Calculated properties

orthorhombic BeCrVO4 (No. 62) by r2SCAN → unit cell volume (28 atoms) 257.6 Å³
gamma-InSe by SCAN → cell volume V (hexagonal axes) 362.9 Å³, number of atoms in the cell 12
RuPd7Pt (Imm2) by r2SCAN (remark: doubtful: the cells may be in different spin or electronic states, so their differences needn't come from the stated change) → cell volume V (Z = 2) 270.8 Å³
cubic VRuCuZn (No. 216) by r2SCAN → unit-cell volume 208.5 Å³, number of atoms in the cell 16, volume per atom 13.03 Å³
HfZrO4 (No. 88) by vdW-DF3-opt1 → cell volume 265.2 Å³, number of atoms in the cell 24
gamma TiAl by BEEF-vdW → unit cell volume 32.32 Å³, number of formula units Z 1
Rb2PbCr2O8 (R-3m) by r2SCAN → cell volume (hexagonal axes, Z = 3) 627.1 Å³
cubic SiC2N4 (No. 224) by PET-MAD-S 1.6+D3(BJ) (machine-learned potential) → unit cell volume (14 atoms) 290.3 Å³, volume per atom 20.74 Å³
hexagonal Cs6Y2ScAs3Se3 (No. 189) by PET-OMAD-S (machine-learned potential) → volume of the unit cell (Z = 1) 637.9 Å³
orthorhombic Cd2MgSe2Te (No. 71) by r²SCAN+rVV10 → unit cell volume (12 atoms) 283.6 Å³
monoclinic MgSi5 (No. 11) by r2SCAN → cell volume V (48 atoms) 954.2 Å³
rhombohedral NbCr2C2 (No. 166) by r2SCAN → unit cell volume (hexagonal axes, Z = 3) 169.0 Å³
tetragonal Ba4CaTe5 (No. 139) by PBEsol → unit cell volume 798.6 Å³, number of formula units Z 2
monoclinic NaZnSbS3 (No. 11) by r²SCAN+rVV10 → volume of the conventional unit cell (Z = 2) 307.0 Å³
monoclinic ZnCd2Hg3S3Te3 (No. 8) by PBEsol → conventional cell volume 683.5 Å³, number of atoms in the cell 24, volume per atom 28.48 Å³
InSb by PBE → unit cell volume 291.2 Å³, number of atoms in the cell 8